Computed values

Calculations on the thallium manganese tin selenide Tl<sub>3</sub>MnSn<sub>2</sub>Se<sub>6</sub> in C2/m, No. 12 with r2SCAN+rVV10 yield a D(E<sub>F</sub>) of 0.24 per eV per atom.
With r²SCAN, we obtain for Ca<sub>2</sub>Rh<sub>2</sub>In intermetallic in Immm, No. 71 a partial DOS of Ca 3d states at E<sub>F</sub> per eV and Ca atom of 0.16, a partial DOS of Rh 4d states at E<sub>F</sub> per eV and Rh atom of 0.33, a partial DOS of In 5s states at E<sub>F</sub> per eV and In atom of 0.051 and a partial DOS of In 5p states at E<sub>F</sub> per eV and In atom of 0.29.
Calculations on CoAg intermetallic in R-3m, No. 166 with r²SCAN yield a net magnetization of 0.94 Bohr magnetons per atom.
With r2SCAN+rVV10, we obtain for the cesium cerium nickel sulfide CsCeNiS<sub>3</sub> in Cmcm, No. 63 a V<sub>zz</sub> at the Cs nucleus of 6.77 ×10²¹ V/m², a (V<sub>xx</sub> − V<sub>yy</sub>)/V<sub>zz</sub> at the Cs site of 0.61, a Cs quadrupolar coupling constant C<sub>Q</sub> (absolute value) of 0.561 MHz, a highest NQR transition frequency for Cs of 0.116 MHz, a V<sub>zz</sub> at the Ni nucleus of -14.1 ×10²¹ V/m² and a (V<sub>xx</sub> − V<sub>yy</sub>)/V<sub>zz</sub> at the Ni site of 0.88.
Calculations on the ytterbium silicide Yb<sub>8</sub>Si<sub>11</sub> in Imm2, No. 44 with r²SCAN yield a partial DOS of Yb 5d states at E<sub>F</sub> per eV and Yb atom of 0.47, a partial DOS of Yb 4f states at E<sub>F</sub> per eV and Yb atom of 1.02 and a partial DOS of Si 3p states at E<sub>F</sub> per eV and Si atom of 0.20.
Calculations on MoNiPt<sub>2</sub> intermetallic in Pmmm, No. 47 with r²SCAN yield a hyperbolic spectral bandwidth Δ(ħω) of 0.00 eV and a mean imaginary part of the interband dielectric function from 800 to 2500 nm of 49.
Calculations on the barium antimonide Ba<sub>2</sub>Sb<sub>3</sub> in P2<sub>1</sub>/c, No. 14 with r2SCAN+rVV10 yield a d<sub>NN</sub>(Sb–Sb) of 2.86 Å and a shortest Ba–Sb distance of 3.47 Å.
Calculations on intermetallic CePd2Al3In5 in Cm, no. 8 (under biaxial strain of -1.5% in the (100) plane) with PBEsol yield a computed energy gap of 0.00 eV.
Calculations on CaBiO(CO<sub>3</sub>)F in Pcca, No. 54 with r²SCAN yield a Bi quadrupolar coupling constant C<sub>Q</sub> (absolute value) of 285 MHz, a highest NQR transition frequency for Bi of 47.4 MHz, a V<sub>zz</sub> at the C nucleus of 4.30 ×10²¹ V/m², a (V<sub>xx</sub> − V<sub>yy</sub>)/V<sub>zz</sub> at the C site of 0.24, a V<sub>zz</sub> at the F nucleus of 1.18 ×10²¹ V/m² and a (V<sub>xx</sub> − V<sub>yy</sub>)/V<sub>zz</sub> at the F site of 0.19.
Calculations on the (010) face of Mg<sub>6</sub>InBi<sub>5</sub> intermetallic in P-1, No. 2 (film thickness 13.1 Å) with HSE06 (remark: doubtful: it includes the strain energy of another functional's geometry) yield an E<sub>surf</sub> of 0.37 J/m2.
Calculations on the sodium lithium oxide NaLiO<sub>2</sub> in Cmcm, No. 63 with evGW@r2SCAN yield a computed energy gap of 6.50 eV.
Calculations on the magnesium aluminum nitride Mg<sub>3</sub>AlN<sub>3</sub> in P4/mmm, No. 123 with r²SCAN yield a near-Fermi-level density of states (DOS, window half-width ≈ 0.2 eV) of 0.355 states/eV per atom.
Calculations on the silver magnesium indium sulfide AgMg<sub>2</sub>InS<sub>4</sub> in Cm, No. 8 with r2SCAN + spin-orbit coupling yield a valence-band spin splitting of 5 meV, a valence-band spin-splitting constant of 0.22 eV Å and a conduction-electron spin splitting of 0.00 meV.
With r²SCAN, we obtain for Ca<sub>4</sub>SbAsO in I4mm, No. 107 (600 K) a lattice thermal conductivity of 1.7 W/(m·K), a κ<sub>L</sub> (isotopically pure) of 1.8 W/(m·K), a lattice thermal conductivity κ<sub>L</sub> for 100 nm grains of 1.4 W/(m·K), a lattice thermal diffusivity α<sub>L</sub> of 1.0 mm²/s, a C<sub>V</sub>/V of 1.67 MJ/(m³ K) and a heat-capacity-weighted anharmonic linewidth (% of frequency) of 5.2.
With r²SCAN, we obtain for the yttrium iridium phosphide YIr<sub>2</sub>P<sub>2</sub> in P4/nmm, No. 129 a bulk modulus K of 202 GPa.
Calculations on BaCu<sub>2</sub>Ga intermetallic in R-3m, No. 166 with r²SCAN yield a critical temperature for superconductivity with Coulomb parameter μ* = 0.10 of 1.4 K and a critical temperature for superconductivity with Coulomb parameter μ* = 0.16 of 0.49 K.
With r2SCAN+U, we obtain for CrNbVO6 in P42nm (remark: has imaginary modes) a most negative phonon frequency of -88 cm^-1 and a highest lattice vibrational frequency of 819 cm^-1.
Calculations on Sr2ScGaO5 in Ima2 with r²SCAN yield a ΔE<sub>f</sub> of -3.08 eV/atom.
Calculations on holes in Ba<sub>2</sub>InSbSe<sub>5</sub> in Cmc2<sub>1</sub>, No. 36 with HSE06 + spin-orbit coupling yield a peak thermoelectric power factor per relaxation time at 300 K of 9.3 ×10¹⁰ W/(m K² s), a peak thermoelectric power factor per relaxation time at 600 K of 20 ×10¹⁰ W/(m K² s) and a peak thermoelectric power factor per relaxation time at 900 K of 26 ×10¹⁰ W/(m K² s).
Calculations on Mg vacancy in MgZn3O4 in Pmn21 (in the growth that favours it most) with r2SCAN with HSE06 band edges (remark: further charges may be stable) yield a formation energy in the +3 charge state with the Fermi level at the valence band maximum of 3.83 eV, a formation energy in the +2 charge state with the Fermi level at the valence band maximum of 3.31 eV, a formation energy in the +1 charge state with the Fermi level at the valence band maximum of 4.02 eV, a formation energy in the 0 charge state with the Fermi level at the valence band maximum of 5.16 eV, a formation energy in the -1 charge state with the Fermi level at the valence band maximum of 5.30 eV and a formation energy in the -2 charge state with the Fermi level at the valence band maximum of 7.15 eV.
With r²SCAN, we obtain for the palladium platinum antimonide PdPt<sub>2</sub>Sb<sub>2</sub> in R-3m, No. 166 a shear modulus μ of 33.5 GPa, a Young modulus of 93.0 GPa, a lateral contraction ratio ν of 0.39, a crystallographic density D<sub>x</sub> of 12.3 g/cm^3, a bulk modulus B of 136 GPa and a universal anisotropic index of 1.6.
With r2SCAN+rVV10, we obtain for a trigonal InSiTe<sub>3</sub>(0001)/scheelite-type ZrGeO<sub>4</sub>(112) stack an ideal work of separation (W<sub>sep</sub>) of 0.307 J/m2, a d<sub>min</sub> (film–substrate) of 3.26 Å and a potential step due to the interface dipole of -0.290 eV.
With r²SCAN, we obtain for the magnesium zinc tungsten oxide MgZn<sub>2</sub>WO<sub>6</sub> in R3, No. 146 (300 K) a lattice thermal conductivity of 2.7 W/(m·K), a κ<sub>L</sub> (isotopically pure) of 2.7 W/(m·K), a lattice thermal conductivity κ<sub>L</sub> for 100 nm grains of 2.0 W/(m·K), a lattice thermal diffusivity α<sub>L</sub> of 0.90 mm²/s, a C<sub>V</sub>/V of 2.98 MJ/(m³ K) and a heat-capacity-weighted anharmonic linewidth (% of frequency) of 4.3.
Calculations on Na<sub>3</sub>PuO<sub>4</sub>(O<sub>2</sub>) in P2<sub>1</sub>/c, No. 14 with r²SCAN yield a computed energy gap of 1.36 eV.
With PBEsol, we obtain for the potassium scandium bismuth telluride K<sub>2</sub>ScBiTe<sub>4</sub> in P2/m, No. 10 a mean clamped-ion dielectric constant of 9.753 and a mean long-wavelength refractive index of 3.123.
Calculations on CaNi2Sb2 in P4/nmm with r²SCAN yield a real part of the dielectric function at 633 nm of -1.7 and an ε<sub>2</sub> at 633 nm of 8.5.
Calculations on the lanthanum indium telluride La<sub>2</sub>InTe in Pmmm, No. 47 with r2SCAN+rVV10 yield a ΔE<sub>f</sub> of -1.16 eV/atom.
With r2SCAN+rVV10, we obtain for Mn<sub>3</sub>Sb<sub>4</sub>(N<sub>2</sub>H<sub>4</sub>)<sub>2</sub>(OH)<sub>2</sub>S<sub>8</sub> in P-1, No. 2 a specific heat at constant volume at 298 K of 0.500 J/(g K).
Calculations on Tl vacancy in TlPt2Se3 in P-3m1 (in the growth that favours it most) with r2SCAN with HSE06 band edges yield a formation energy in the 0 charge state with the Fermi level at the valence band maximum of 0.44 eV and a formation energy in the -1 charge state with the Fermi level at the valence band maximum of 0.45 eV.
Calculations on CsScF4 in Cmcm, #63 with r2SCAN shifted to the HSE06 gap yield a direct-transition absorption onset at α = 1 × 10⁴ cm⁻¹ of 9.08 eV, a computed absorption onset energy minus bandgap of 0.66 eV, a direct-transition absorption onset at α = 10 × 10⁴ cm⁻¹ of 9.22 eV, an α<sub>dir</sub>(589 nm) of 0.00 per μm and an ideal solar cell efficiency η (thickness L = 0.5 μm, direct absorption) of 0.0 %.
Calculations on TiFeAl intermetallic in Cmcm, No. 63 with r²SCAN yield a Bader partial charge averaged over Ti sites of 1.07 e, a Bader partial charge averaged over Fe sites of -1.34 e and a Bader partial charge averaged over Al sites of 0.27 e.
Calculations on ScZrGa<sub>6</sub> intermetallic in P4/mmm, No. 123 with r²SCAN (remark: metallic, and in good metals electrons carry most of the heat) yield a B/G of 2.57, a longitudinal speed of sound of 4.59 km s⁻¹, a transverse sound velocity of 2.32 km s⁻¹, a Debye-averaged speed of sound of 2.60 km s⁻¹, a Θ<sub>D</sub> of 302 K and a lower limit of lattice thermal conductivity of 0.78 W/(m·K).